Formula	Symmetry	Functional	Incompressibility [GPa]
FeCoS4	P2/m, #10	r²SCAN	134